Simulation summary

Crystal  Symmetry  Case  Functional  Remark  Result
PdCN$_{2}$  Cmcm  in the unit cell of NiCN$_{2}$  HSE06  doubtful: a missing or small moment may come from starting with too little spin, or none  density of states within about 0.4 eV of the Fermi level 0.203 states/eV per atom
Pd4Ag4AlGa  Cmmm  -  r²SCAN-L  -  density of states within about 0.4 eV of the Fermi level 0.283 states/eV per atom; energy of mixing from Pd2Ag2Al and Pd2Ag2Ga in the I4/mmm structure 1.098 meV/atom
Sc3Rh4Ga  R-3m  neutral Sc vacancy (8-fold site), 32-atom cell  optPBE-vdW  -  density of states within about 0.4 eV of the Fermi level 0.337 states/eV per atom
pyrochlore Mo$_{2}$Y$_{2}$O$_{7}$  -  uniaxially strained by -0.8% along [001]  r2SCAN  -  density of states within about 0.4 eV of the Fermi level 0.220 states/eV per atom; spin polarisation near the Fermi level 99.96 %; largest spin moment on one atom 1.762 μB; energy relative to the unstrained cell 0.649 meV/atom; uniaxial stress, positive in tension -2.016 GPa
Al$_{4}$Pt$_{9}$Ir$_{3}$  Amm2  -  TASK  -  density of states within about 0.4 eV of the Fermi level 0.571 states/eV per atom
In5GaTe8  I-4  -3% uniaxial strain along [001]  PBEsol  -  density of states within about 0.4 eV of the Fermi level 0.283 states/eV per atom; energy relative to the unstrained cell 2.992 meV/atom; uniaxial stress, positive in tension -1.040 GPa
LaCu2Zn4  I4/mmm  Y substituting for La, 1 in 4  PBEsol  -  density of states within about 0.4 eV of the Fermi level 0.310 states/eV per atom
Al$_{2}$V$_{3}$HfC$_{2}$  P3m1  Mo on the vanadium site (site 3 of 3), 1 out of 12  HISS  -  density of states within about 0.4 eV of the Fermi level 0.340 states/eV per atom
Ca$_{3}$La$_{2}$Ba  P4/mmm  -  r2SCAN  -  density of states within about 0.4 eV of the Fermi level 1.374 states/eV per atom; highest zone-centre vibration of the computed cell 152.6 cm⁻¹
Pt2NiAgTi8  P2/m  -  PBEsol  -  density of states within about 0.4 eV of the Fermi level 1.307 states/eV per atom
TaTiO$_{4}$  Cmm2  Pt on the Ti site (site 2 of 3), 1 out of 6  PBEsol  -  density of states within about 0.4 eV of the Fermi level 0.363 states/eV per atom; spin polarisation near the Fermi level 25.54 %; net spin moment of the cell 2.49 μB; largest spin moment on one atom 0.496 μB
AlCu$_{14}$Au  Amm2  neutral Cu vacancy (site 2 of 7), supercell of 48 atoms  HSE06  -  density of states within about 0.4 eV of the Fermi level 0.233 states/eV per atom
beta-Nb2C  P-31m  -  HSE06  -  density of states within about 0.4 eV of the Fermi level 0.345 states/eV per atom; highest zone-centre vibration of the computed cell 667.2 cm⁻¹
Co$_{3}$GeTe$_{4}$  I$\bar{4}$2m  FM  LDA  -  density of states within about 0.4 eV of the Fermi level 1.201 states/eV per atom; spin polarisation near the Fermi level -57.91 %; largest spin moment on one atom 1.741 μB
Cu$_{2}$RhTi  I4/mmm  Hf on the Ti site, 1 out of 9  MGGAC  -  density of states within about 0.4 eV of the Fermi level 0.386 states/eV per atom
ZrTe2  P63mc  -  LDA  -  density of states within about 0.4 eV of the Fermi level 0.314 states/eV per atom